Crystal & Space group & System & Theory & Remark & Result \\
\hline
Mg-Ti-Pd compound MgTi₅Pd₆ & Immm & - & r2SCAN & - & ω_p 2.74 eV; rms Fermi velocity ⟨v_F²⟩^(1/2) 2.46 ×10⁵ m/s; resistivity–mean free path product (ρλ) 18.7 ×10⁻¹⁶ Ω m²; plasma frequency along the direction where it is lowest 2.27 eV; max. plasma freq. 2.97 eV; ρλ product along the best axis 15.5 ×10⁻¹⁶ Ω m² \\
arsenic anhydride & P4₁2₁2 & arsenic vacancy (VAs), on the 4a site, fractional coordinates 0.1, 0.1, 0 & r²SCAN with HSE06 band edges & - & number of unpaired electrons in the -5 charge state 0.00 \\
Sn2(PO4)2(SO4) & Cc & - & r2SCAN & has imaginary modes & phonon ω_min (imaginary modes negative) -46 cm-1; upper limit of the phonon spectrum 1286 cm-1; highest long-wavelength LO phonon frequency ω_LO 1286 cm-1 \\
C₁₅H₈ClFO₂ & P1̄ & - & r²SCAN+rVV10 & - & stiffness coefficient c45 0.9 GPa; stiffness coefficient c46 0.2 GPa; stiffness coefficient c56 -2.6 GPa \\
iron palladium & R3̄m & - & MACE-MPA-0 (machine-learned potential) & - & isotropic shear modulus μ (Hill approximation) 64.11 GPa; E_VRH 170.1 GPa; ΔE relative to the CsCl-type structure -48.37 meV atom⁻¹; Poisson's ratio from the Hill-averaged bulk and shear moduli 0.327; longitudinal sound speed in the polycrystalline material 5.103 km/s; transverse sound velocity v_t of the polycrystalline aggregate 2.589 km/s \\
Sc2RhIrAl4 & Amm2 & - & r2SCAN & - & nearest-neighbour Ir–Al distance 2.51 angstrom; nearest-neighbour Rh–Al distance 2.51 angstrom; nearest-neighbour Sc–Rh distance 2.66 angstrom; nearest-neighbour Sc–Ir distance 2.69 angstrom \\
Bi₂SeO₆ & Cmce & - & r2SCAN & - & atomic volume 12.5 Å3/atom \\
DyPaPo4 & Imm2 & - & r²SCAN+rVV10 & - & total magnetic moment without the 4f contribution 0.00 μB per formula unit \\